Simulation summary

With r2SCAN+rVV10 with HSE06 band edges, we obtain for the ZrO2(001) (P42/nmc)/AlP(100) (F-43m) heterojunction a valence-band edge of the film above that of the substrate of -3.26 eV and a conduction-band edge of the film above that of the substrate of 0.17 eV.

Calculations on the Ca4P2O(001) (I4/mmm)/PbS(100) (Fm-3m) heterojunction with r2SCAN+rVV10 with HSE06 band edges yield a valence-band edge of the film above that of the substrate of -0.727 eV.

Calculations on the SrTiO3(110) (Pm-3m)/Si3N4(10-10) (P31c) heterojunction with r2SCAN+rVV10 with HSE06 band edges yield a valence-band edge of the film above that of the substrate of -1.97 eV and a conduction-band edge of the film above that of the substrate of -4.78 eV.

With r2SCAN+rVV10, we obtain for the CuInS2(110) (I-42d)/Si3Ge(112) (P-4m2) [diamond structure (110)] heterojunction (remark: not checked against measurements) a valence-band edge of the film above that of the substrate of -0.32 eV and a conduction-band edge of the film above that of the substrate of -0.42 eV.